Computed values

Within GGA-PBEsol, IrPd2Au3 in C2/m is found to have a cell volume V (Z = 2) of 189.6 Å³.
TiTaInC in P-6m2 was studied in BLYP, where its unit-cell volume (Z = 2) equals 128.2 Å³.
1T-NbTe2 was studied in BEEF-vdW, where its volume of the conventional unit cell (3 atoms) equals 84.96 Å³.
Yb4Ni2C5 in Pmm2 was studied in r²SCAN, where its unit-cell volume equals 151.5 Å³ and its number of atoms in the cell equals 11.
InAl2N3 in P3m1 was studied in DFT-LDA, where its cell volume (6 atoms) equals 70.82 Å³.
Within r²SCAN, Ti2AuAg in I4/mmm is found to have a cell volume V of 133.6 Å³, a number of formula units Z of 2 and a volume per atom of 16.70 Å³.
ZnWO4 in P2/c was studied in HSE06+D3, where its cell volume equals 129.5 Å³ and its number of atoms in the cell equals 12.
Sc2MnIr3Si4 in P-4m2 was studied in r²SCAN, where its volume of the unit cell (Z = 1) equals 157.1 Å³.